According to DFT (r2SCAN), Sr2NiPd4Ga3 (P-4m2) has a plasma frequency of 3.66 eV, a rms Fermi velocity of 4.09 ×10⁵ m/s, a resistivity times mean free path of 16.3 ×10⁻¹⁶ Ω m², a lowest plasma frequency of 2.38 eV, a highest plasma frequency of 4.15 eV and a resistivity times mean free path along best axis of 12.9 ×10⁻¹⁶ Ω m². At the DFT (r2SCAN) level, Co4Ga (I4/m) shows a plasma frequency of 6.51 eV, a rms Fermi velocity of 5.23 ×10⁵ m/s, a resistivity times mean free path of 8.57 ×10⁻¹⁶ Ω m², a lowest plasma frequency of 6.41 eV, a highest plasma frequency of 6.70 eV and a resistivity times mean free path along best axis of 7.22 ×10⁻¹⁶ Ω m². According to DFT (r2SCAN), Zr2Ti4In3N3 (C2/c) has a plasma frequency of 2.31 eV, a rms Fermi velocity of 2.54 ×10⁵ m/s, a resistivity times mean free path of 25.3 ×10⁻¹⁶ Ω m², a lowest plasma frequency of 2.25 eV, a highest plasma frequency of 2.34 eV and a resistivity times mean free path along best axis of 24.0 ×10⁻¹⁶ Ω m². According to DFT (r2SCAN), La2Rh4Ga3Ge (P-4m2) has a plasma frequency of 3.54 eV, a rms Fermi velocity of 4.08 ×10⁵ m/s, a resistivity times mean free path of 17.5 ×10⁻¹⁶ Ω m², a lowest plasma frequency of 2.33 eV, a highest plasma frequency of 4.01 eV and a resistivity times mean free path along best axis of 13.9 ×10⁻¹⁶ Ω m². At the DFT (r2SCAN) level, Sc6Ru5Zn (Immm) shows a plasma frequency of 4.70 eV, a rms Fermi velocity of 5.31 ×10⁵ m/s, a resistivity times mean free path of 12.7 ×10⁻¹⁶ Ω m², a lowest plasma frequency of 4.67 eV, a highest plasma frequency of 4.73 eV and a resistivity times mean free path along best axis of 12.2 ×10⁻¹⁶ Ω m². At the DFT (r2SCAN) level, Y6Mg5In (Cmmm) shows a plasma frequency of 3.01 eV, a rms Fermi velocity of 3.02 ×10⁵ m/s, a resistivity times mean free path of 17.8 ×10⁻¹⁶ Ω m², a lowest plasma frequency of 2.74 eV, a highest plasma frequency of 3.33 eV and a resistivity times mean free path along best axis of 14.8 ×10⁻¹⁶ Ω m². At the DFT (r2SCAN) level, Mg5Pt4Ag (P4/mmm) shows a plasma frequency of 6.55 eV, a rms Fermi velocity of 10.8 ×10⁵ m/s, a resistivity times mean free path of 13.5 ×10⁻¹⁶ Ω m², a lowest plasma frequency of 5.80 eV, a highest plasma frequency of 7.83 eV and a resistivity times mean free path along best axis of 11.0 ×10⁻¹⁶ Ω m². According to DFT (r2SCAN), Y2CuZn5 (Cmcm) has a plasma frequency of 3.76 eV, a rms Fermi velocity of 4.41 ×10⁵ m/s, a resistivity times mean free path of 16.2 ×10⁻¹⁶ Ω m², a lowest plasma frequency of 2.67 eV, a highest plasma frequency of 4.63 eV and a resistivity times mean free path along best axis of 10.7 ×10⁻¹⁶ Ω m². According to r2SCAN+rVV10, Sr2GaSbAs (P21/m) has a plasma frequency of 2.25 eV, a rms Fermi velocity of 3.84 ×10⁵ m/s, a resistivity times mean free path of 38.7 ×10⁻¹⁶ Ω m², a lowest plasma frequency of 0.68 eV, a highest plasma frequency of 3.47 eV and a resistivity times mean free path along best axis of 16.6 ×10⁻¹⁶ Ω m². At the DFT (r2SCAN) level, ZrNi2Si2 (P4/nmm) shows a plasma frequency of 4.08 eV, a rms Fermi velocity of 4.95 ×10⁵ m/s, a resistivity times mean free path of 15.2 ×10⁻¹⁶ Ω m², a lowest plasma frequency of 3.02 eV, a highest plasma frequency of 4.52 eV and a resistivity times mean free path along best axis of 12.3 ×10⁻¹⁶ Ω m². According to DFT (r2SCAN), Dy3Rh3Ga8 (Immm) has a plasma frequency of 3.11 eV, a rms Fermi velocity of 3.51 ×10⁵ m/s, a resistivity times mean free path of 20.2 ×10⁻¹⁶ Ω m², a lowest plasma frequency of 2.29 eV, a highest plasma frequency of 3.58 eV and a resistivity times mean free path along best axis of 16.1 ×10⁻¹⁶ Ω m². According to DFT (r2SCAN), TlTi5Se8 (C2/m) has a plasma frequency of 1.33 eV, a rms Fermi velocity of 2.19 ×10⁵ m/s, a resistivity times mean free path of 66.7 ×10⁻¹⁶ Ω m², a lowest plasma frequency of 0.60 eV, a highest plasma frequency of 2.07 eV and a resistivity times mean free path along best axis of 30.5 ×10⁻¹⁶ Ω m². At the DFT (r2SCAN) level, Ta2V3Ge (P63/mmc) shows a plasma frequency of 3.14 eV, a rms Fermi velocity of 2.25 ×10⁵ m/s, a resistivity times mean free path of 12.4 ×10⁻¹⁶ Ω m², a lowest plasma frequency of 2.84 eV, a highest plasma frequency of 3.66 eV and a resistivity times mean free path along best axis of 9.39 ×10⁻¹⁶ Ω m². According to DFT (r2SCAN), CaRh2GaGe (I4mm) has a plasma frequency of 4.49 eV, a rms Fermi velocity of 6.03 ×10⁵ m/s, a resistivity times mean free path of 15.1 ×10⁻¹⁶ Ω m², a lowest plasma frequency of 4.03 eV, a highest plasma frequency of 5.29 eV and a resistivity times mean free path along best axis of 11.8 ×10⁻¹⁶ Ω m². According to DFT (r2SCAN), Nb6O (C2/m) has a plasma frequency of 3.76 eV, a rms Fermi velocity of 3.78 ×10⁵ m/s, a resistivity times mean free path of 14.5 ×10⁻¹⁶ Ω m², a lowest plasma frequency of 3.20 eV, a highest plasma frequency of 4.49 eV and a resistivity times mean free path along best axis of 10.4 ×10⁻¹⁶ Ω m². At the DFT (r2SCAN) level, CoRh6Pd (C2/m) shows a plasma frequency of 3.75 eV, a rms Fermi velocity of 2.51 ×10⁵ m/s, a resistivity times mean free path of 9.93 ×10⁻¹⁶ Ω m², a lowest plasma frequency of 3.43 eV, a highest plasma frequency of 3.95 eV and a resistivity times mean free path along best axis of 9.18 ×10⁻¹⁶ Ω m².